DFT results

At the r²SCAN+rVV10 shifted to the HSE06 gap level, Cs2NpPuSe4 (space group P2/m) shows a calculated blueshift of the absorption onset from the bandgap of 0.18 eV, a photon energy at which the direct absorption coefficient reaches 10 μm⁻¹ of 1.94 eV, an α_dir(589 nm) of 11 per μm and an ideal solar conversion efficiency of a 0.5 micron thick PV cell without phonon-assisted absorption of 26.4 %. At the r²SCAN+U+rVV10 shifted to the HSE06 gap level, MgNiI4 (space group P2/m) shows a calculated blueshift of the absorption onset from the bandgap of 0.23 eV, a photon energy at which the direct absorption coefficient reaches 10 μm⁻¹ of 2.99 eV, an α_dir(589 nm) of 0.00 per μm and an ideal solar conversion efficiency of a 0.5 micron thick PV cell without phonon-assisted absorption of 6.2 %. According to r²SCAN+U shifted to the HSE06 gap, Cu2Mn3V(PO4)6 (space group P1) has a calculated blueshift of the absorption onset from the bandgap of 0.05 eV, a photon energy at which the direct absorption coefficient reaches 10 μm⁻¹ of 3.10 eV, an α_dir(589 nm) of 0.00 per μm and an ideal solar conversion efficiency of a 0.5 micron thick PV cell without phonon-assisted absorption of 12.6 %. At the r²SCAN+rVV10 shifted to the HSE06 gap level, Ba4SbAsO (space group I4mm) shows a calculated blueshift of the absorption onset from the bandgap of 0.03 eV, a photon energy at which the direct absorption coefficient reaches 10 μm⁻¹ of 2.19 eV, an α_dir(589 nm) of 8.0 per μm and an ideal solar conversion efficiency of a 0.5 micron thick PV cell without phonon-assisted absorption of 31.5 %.